DFT (r2SCAN) predicts that AgMoSbO<sub>6</sub> (No. 163) has an electron effective mass m* of 0.78 m_0.
r2SCAN+rVV10 gives Mg(BF4)2 (C2/m) an electron effective mass m* of 0.63 m_0.
r2SCAN+U predicts that Fe<sub>2</sub>TiO<sub>4</sub> (No. 15) has an electron effective mass m* of 2.40 m_0.
r2SCAN+U+rVV10 gives FeBr<sub>2</sub> (No. 12) an electron effective mass m* of 2.00 m_0.
r2SCAN+D4 predicts that C<sub>6</sub>H<sub>8</sub>N<sub>2</sub>O<sub>4</sub>S (No. 11) (remark: doubtful) has an electron effective mass m* of 3.18 m_0.
r2SCAN+rVV10 predicts that CaAs2S4 (P1) has an electron effective mass m* of 0.35 m_0.
DFT (r2SCAN) predicts that Na<sub>2</sub>ScInSe<sub>4</sub> (No. 10) has an electron effective mass m* of 0.40 m_0.
r2SCAN+U gives Ba2LaWO6 (C2/m) an electron effective mass m* of 0.99 m_0.
DFT (r2SCAN) predicts that CsSbF6 (R-3m) has an electron effective mass m* of 0.88 m_0.
GLLB-SC gives Pb<sub>2</sub>MgS<sub>2</sub>Se (No. 164) an electron effective mass m* of 0.30 m_0.
DFT (r2SCAN) predicts that Rb3Sc2F9 (R-3c) has an electron effective mass m* of 5.30 m_0.
DFT (r2SCAN) predicts that Cs<sub>2</sub>BaCd<sub>2</sub>O<sub>4</sub> (No. 12) has an electron effective mass m* of 0.43 m_0.
DFT (r2SCAN) gives Na3Li2ReO6 (C2/m) an electron effective mass m* of 2.30 m_0.
DFT (r2SCAN) gives Mg2Cr3TiS8 (R-3m) an electron effective mass m* of 1.60 m_0.
DFT (r2SCAN) predicts that Sm<sub>2</sub>Bi<sub>2</sub>Ti<sub>3</sub>O<sub>12</sub> (No. 139) has an electron effective mass m* of 0.69 m_0.
r2SCAN+D4 gives CdAsS<sub>2</sub>Br (No. 12) an electron effective mass m* of 0.39 m_0.
r2SCAN+rVV10 gives C<sub>10</sub>H<sub>6</sub>O<sub>2</sub>S<sub>2</sub> (No. 14) an electron effective mass m* of 4.20 m_0.
r2SCAN+rVV10 predicts that C<sub>15</sub>H<sub>15</sub>O<sub>2</sub>RuS (No. 2) has an electron effective mass m* of 20.00 m_0.
r2SCAN+rVV10 gives C30H32N2O2S2Si2 (P-1) an electron effective mass m* of 4.30 m_0.
r2SCAN+rVV10 predicts that C13H11ClF3NO2 (P-1) has an electron effective mass m* of 19.00 m_0.
r2SCAN+rVV10 predicts that C<sub>10</sub>H<sub>13</sub>BiI<sub>2</sub>O<sub>2</sub> (No. 15) has an electron effective mass m* of 6.30 m_0.
r2SCAN+rVV10 gives MgHg<sub>3</sub>S<sub>4</sub> (No. 215) an electron effective mass m* of 0.10 m_0.
DFT (r2SCAN) predicts that Rb2CoH5 (P4/mmm) has an electron effective mass m* of 0.82 m_0.
r2SCAN+rVV10 gives LiTlZrCl6 (P-31c) an electron effective mass m* of 2.00 m_0.